DFT results

## Be2TeSe (space group I-42d), n-type conduction
HSE06+SOC results
(PF/τ)_max (300 K): 9.1 ×10¹⁰ W/(m K² s)
(PF/τ)_max (600 K): 25 ×10¹⁰ W/(m K² s)
(PF/τ)_max (900 K): 45 ×10¹⁰ W/(m K² s)

## HfTiO4 (space group P1)
r2SCAN results
C11: 333 GPa
C12: 167 GPa
C13: 176 GPa
C22: 245 GPa
C23: 89.1 GPa
C33: 336 GPa

## La3ScAl8 (space group P3m1)
r2SCAN results
3p orbital population per Al atom (occupied states): 2.1
band center ε_3p − E_F of occupied Al states: -2.88 eV

## Tl3ZrSb3S8 (space group R-3m)
r²SCAN+rVV10 shifted to the HSE06 gap results
n_o(589 nm): 5.25
n_c(589 nm): 4.10